With optB88-vdW, we obtain for TaVW2 (space group Pmmm) a cell volume (4 atoms) of 63.56 Å³ and a volume per atom of 15.89 Å³.
Calculations on Y2IrNi3 (space group R-3m) with HISS+SOC yield a cell volume (hexagonal axes) of 281.7 Å³, a number of formula units Z of 3 and a volume per atom of 15.65 Å³.